When ZrW2SSe5 (Cm) is calculated with rVV10, the cell volume (Z = 2) is 408.1 Å³.

When MnFe2Pt3 (P4/mmm) is calculated with PET-OMat-S (machine-learned potential) (remark: not the ground state), the unit cell volume (6 atoms) is 87.49 Å³.

When La3CdO (Pm-3m) is calculated with r2SCAN, the conventional cell volume is 131.2 Å³ and the number of atoms in the cell is 5.

When TiNbAu (P4/nmm) is calculated with r2SCAN, the unit-cell volume (Z = 2) is 103.4 Å³ and the volume per atom is 17.23 Å³.

We ran r2SCAN on Ba11PbBi8W4O36 (P1) and found that its conventional cell volume (Z = 1) is 988.8 Å³.

When Bi5Al3Br12 (R32) is calculated with r²SCAN+D4, the cell volume V (hexagonal axes) is 2260 Å³ and the number of atoms in the cell is 60.

When CsCl-type RhGa is calculated with RPBE, the cell volume is 28.60 Å³ and the number of formula units Z is 1.

When IrCu3 (Pmmm) is calculated with HSE06, the conventional cell volume (4 atoms) is 50.68 Å³ and the volume per atom is 12.67 Å³.